WP<sub>4</sub> in #15 / r²SCAN / elastic constant (C44): 66.0 GPa / elastic constant (C55): 85.6 GPa / elastic constant (C66): 173 GPa / elastic constant (C15): 13.6 GPa / elastic constant (C25): -13.8 GPa / elastic constant (C35): 30.4 GPa
TiVC in #62 / r²SCAN / elastic constant (C44): 138 GPa / elastic constant (C55): 38.7 GPa / elastic constant (C66): 161 GPa
Ba2Cu2ThS5 in C2/m / r²SCAN / elastic constant (C44): 28.6 GPa / elastic constant (C55): 31.2 GPa / elastic constant (C66): 38.0 GPa / elastic constant (C15): -2.1 GPa / elastic constant (C25): 0.8 GPa / elastic constant (C35): -14.1 GPa
Rb<sub>2</sub>B<sub>12</sub>H<sub>12</sub> in #202 / r²SCAN / elastic constant (C11): 19.4 GPa / elastic constant (C12): 8.4 GPa / elastic constant (C44): 6.5 GPa
Mn<sub>3</sub>CoPt<sub>12</sub> in #123 / r²SCAN / elastic constant (C11): 317 GPa / elastic constant (C12): 192 GPa / elastic constant (C13): 187 GPa / elastic constant (C33): 320 GPa / elastic constant (C44): 113 GPa / elastic constant (C66): 117 GPa
Y2Sc2CBi2 in I4/mmm / r²SCAN / elastic constant (C11): 154 GPa / elastic constant (C12): 42.9 GPa / elastic constant (C13): 31.7 GPa / elastic constant (C33): 154 GPa / elastic constant (C44): 23.1 GPa / elastic constant (C66): 72.5 GPa
CaFe<sub>2</sub>O<sub>4</sub> in #63 / r2SCAN+U / elastic constant (C11): 333 GPa / elastic constant (C12): 97.7 GPa / elastic constant (C13): 106 GPa / elastic constant (C22): 293 GPa / elastic constant (C23): 137 GPa / elastic constant (C33): 301 GPa
chi-Fe<sub>5</sub>C<sub>2</sub> / r²SCAN (remark: elastically unstable) / elastic constant (C46): -16.1 GPa
NiAgAs<sub>2</sub> in #164 / r²SCAN / elastic constant (C11): 139 GPa / elastic constant (C12): 117 GPa / elastic constant (C13): 68.8 GPa / elastic constant (C33): 145 GPa / elastic constant (C44): 24.0 GPa / elastic constant (C14): 4.9 GPa
ScMg<sub>2</sub>Pd<sub>2</sub>Zn<sub>2</sub> in #12 / r²SCAN / elastic constant (C46): 19.3 GPa
La<sub>4</sub>SbSeS<sub>2</sub> in #10 / r2SCAN+rVV10 / elastic constant (C44): 62.2 GPa / elastic constant (C55): 61.6 GPa / elastic constant (C66): 43.8 GPa / elastic constant (C15): -26.9 GPa / elastic constant (C25): 26.5 GPa / elastic constant (C35): 0.2 GPa
Ni<sub>2</sub>Rh<sub>4</sub>Sn<sub>2</sub>B in #139 / r²SCAN / elastic constant (C11): 340 GPa / elastic constant (C12): 132 GPa / elastic constant (C13): 159 GPa / elastic constant (C33): 301 GPa / elastic constant (C44): 85.6 GPa / elastic constant (C66): 76.4 GPa
Ca<sub>8</sub>As<sub>5</sub>I in #82 / r2SCAN+rVV10 / elastic constant (C16): 5.2 GPa
BP in #166 / r²SCAN / elastic constant (C11): 416 GPa / elastic constant (C12): 59.5 GPa / elastic constant (C13): 33.5 GPa / elastic constant (C33): 422 GPa / elastic constant (C44): 152 GPa / elastic constant (C14): -20.0 GPa
Li<sub>4</sub>Ba<sub>3</sub>Sn<sub>8</sub> in #12 / r²SCAN / elastic constant (C46): -4.1 GPa
BaYAgTe2S in Cmcm / r2SCAN+rVV10 / elastic constant (C11): 85.1 GPa / elastic constant (C12): 30.2 GPa / elastic constant (C13): 28.0 GPa / elastic constant (C22): 70.3 GPa / elastic constant (C23): 31.8 GPa / elastic constant (C33): 96.6 GPa
Cu2PSe4 in I-42m / r²SCAN / elastic constant (C11): 48.2 GPa / elastic constant (C12): 31.6 GPa / elastic constant (C13): 40.4 GPa / elastic constant (C33): 59.7 GPa / elastic constant (C44): 22.4 GPa / elastic constant (C66): 20.7 GPa
Nb<sub>2</sub>Te<sub>9</sub> in #2 / r2SCAN+rVV10 / elastic constant (C44): 14.7 GPa / elastic constant (C55): 9.6 GPa / elastic constant (C66): 11.0 GPa / elastic constant (C14): 2.9 GPa / elastic constant (C15): 8.8 GPa / elastic constant (C16): 6.5 GPa
La<sub>4</sub>NiAu in #11 / r²SCAN / elastic constant (C44): 16.6 GPa / elastic constant (C55): 18.7 GPa / elastic constant (C66): 12.6 GPa / elastic constant (C15): -9.9 GPa / elastic constant (C25): -1.4 GPa / elastic constant (C35): -2.6 GPa
Mg<sub>2</sub>Rh<sub>5</sub>B<sub>4</sub> in #69 / r²SCAN / elastic constant (C44): 63.8 GPa / elastic constant (C55): 63.1 GPa / elastic constant (C66): 58.8 GPa
Ca<sub>2</sub>Pt<sub>2</sub>Sn in #15 / r²SCAN / elastic constant (C46): 3.5 GPa
CaLa<sub>2</sub>Pd<sub>3</sub> in #123 / r²SCAN / elastic constant (C11): 103 GPa / elastic constant (C12): 47.8 GPa / elastic constant (C13): 43.1 GPa / elastic constant (C33): 98.2 GPa / elastic constant (C44): 15.5 GPa / elastic constant (C66): 16.4 GPa
C<sub>6</sub>H<sub>8</sub>Cu<sub>2</sub>I<sub>2</sub>N<sub>2</sub> in #2 / r2SCAN+rVV10 / elastic constant (C44): 11.5 GPa / elastic constant (C55): 8.8 GPa / elastic constant (C66): 5.4 GPa / elastic constant (C14): 2.7 GPa / elastic constant (C15): 0.1 GPa / elastic constant (C16): 2.0 GPa
ZnCoCr<sub>4</sub>O<sub>8</sub> in #216 / r2SCAN+U / elastic constant (C11): 276 GPa / elastic constant (C12): 160 GPa / elastic constant (C44): 93.8 GPa